First-principles data

Q: What does r2SCAN give for Fe8Ti3Si (R3m)?
A: The hull distance is 126 meV/atom, the cohesive energy of the solid is 4.84 eV per atom, the D(E_F) is 0.56 per eV per atom, the unrenormalized Sommerfeld coefficient γ_0 is 15.8 mJ/(mol K²) and the mass per unit volume is 6.61 g cm⁻³.

Task: estimate the r2SCAN+rVV10 result for CaY2Te3 (Immm).
Answer: hull distance 35 meV/atom, cohesive energy of the solid 4.73 eV per atom, D(E_F) 0.43 per eV per atom, unrenormalized Sommerfeld coefficient γ_0 6.12 mJ/(mol K²), mass per unit volume 5.62 g cm⁻³ and energy of formation including the spin-orbit interaction -1.650 eV per atom

Q: What does r2SCAN+rVV10 give for Zr2PaK3Te6 (C2/m)?
A: The hull distance is 42 meV/atom, the cohesive energy of the solid is 4.22 eV per atom, the D(E_F) is 0.17 per eV per atom, the unrenormalized Sommerfeld coefficient γ_0 is 4.8 mJ/(mol K²), the mass per unit volume is 5.52 g cm⁻³ and the energy of formation including the spin-orbit interaction is -1.162 eV per atom.

Q: What does r2SCAN give for Zr2Sc3N4 (C2/m)?
A: The hull distance is 65 meV/atom, the cohesive energy of the solid is 6.60 eV per atom, the D(E_F) is 0.29 per eV per atom, the unrenormalized Sommerfeld coefficient γ_0 is 6.03 mJ/(mol K²) and the mass per unit volume is 5.27 g cm⁻³.

Task: estimate the r2SCAN result for In3Ho5 (I4/mcm).
Answer: hull distance 0.0 meV/atom, D(E_F) 0.68 per eV per atom, unrenormalized Sommerfeld coefficient γ_0 12.72 mJ/(mol K²) and mass per unit volume 8.83 g cm⁻³

Task: estimate the r2SCAN result for PdCoYGe2 (I-4m2).
Answer: hull distance 9 meV/atom, cohesive energy of the solid 4.83 eV per atom, D(E_F) 0.37 per eV per atom, unrenormalized Sommerfeld coefficient γ_0 4.40 mJ/(mol K²) and mass per unit volume 7.71 g cm⁻³

Task: estimate the r2SCAN result for Ag2Mg9Ba (I41/amd).
Answer: hull distance 0.0 meV/atom, cohesive energy of the solid 2.07 eV per atom, D(E_F) 0.48 per eV per atom, unrenormalized Sommerfeld coefficient γ_0 13.6 mJ/(mol K²) and mass per unit volume 3.30 g cm⁻³

Q: What does r2SCAN give for Ga2ScLa (Amm2)?
A: The hull distance is 81 meV/atom, the cohesive energy of the solid is 4.03 eV per atom, the D(E_F) is 0.63 per eV per atom, the unrenormalized Sommerfeld coefficient γ_0 is 5.92 mJ/(mol K²) and the mass per unit volume is 5.48 g cm⁻³.